Simulation summary

When BaSrCd₂ in Fm-3m (wavelength: 633, thickness: 10) is calculated with PBE, for the best-conducting or the mean polarisation, the energy of the lowest plasmon for the best-conducting or the mean polarisation is 7.68 eV.
When barium magnesium carbonate (BaMg(CO₃)₂) in R3m is calculated with DFT (r2SCAN), the calculated least direct gap is 4.20 eV.
We ran PBEsol, quasi-harmonic to first order on Ti₂ZnC MAX phase and found that its mean linear thermal expansion from 300 to 1000 K by PBEsol is 10.6 10⁻⁶/K, its mean linear thermal expansion at 300 K by PBEsol is 9.5 10⁻⁶/K and its mean Grüneisen parameter at 300 K by PBEsol is 1.45.
When LuThO₃Br in P4/nmm is calculated with optB86b-vdW, the formation energy is -3.50 eV per atom.